Computed values

formula, space group, theory, result
HgF2, Fm-3m, BEEF-vdW, unit cell volume (Z = 4) 185.2 Å³
Ca2CdCuS4, P4/mmm, LDA, unit cell volume 156.3 Å³; number of formula units Z 1
Tb2PdSi3, Fmmm, PBE, unit cell volume 944.6 Å³; number of formula units Z 8; volume per atom 19.68 Å³
MoAl, P4/nmm, WC, unit cell volume 60.87 Å³; number of formula units Z 2
CsBiCdTe3, Cmcm, r²SCAN+rVV10, unit cell volume 902.4 Å³; number of atoms in the cell 24
NiTiCl6, R3, rev-vdW-DF2, "unit cell volume (hexagonal axes, 24 atoms) 529.5 Å³; volume per atom 22.06 Å³"
rhombohedral CdUO4, -, r²SCAN+rVV10, unit cell volume (hexagonal axes) 224.1 Å³; number of formula units Z 3
PtPdGeSi, Pm, SCAN, unit cell volume (8 atoms) 122.3 Å³
ordered Mg0.75Zn0.25O, P4/mmm, PBE, unit cell volume 79.49 Å³; number of atoms in the cell 8; volume per atom 9.936 Å³
Ga4SbP3, P6_3mc, PBEsol, unit cell volume 351.2 Å³; number of formula units Z 2
rock-salt LaP, -, PBE, unit cell volume 221.8 Å³; number of formula units Z 4
In2AuSb, F-43m, PBEsol, unit cell volume 375.2 Å³; number of atoms in the cell 16; volume per atom 23.45 Å³
B11 TiAu, -, r²SCAN, unit cell volume 67.43 Å³; number of formula units Z 2
Hf2Ge2TeSe, P4/nmm, r²SCAN, unit cell volume 257.2 Å³; number of atoms in the cell 12
BaFe2Se3, Pnma, BEEF-vdW, unit cell volume 625.9 Å³; number of formula units Z 4
Sc3Zr3OsBi2, P-62m, r²SCAN, unit cell volume 209.5 Å³; number of formula units Z 1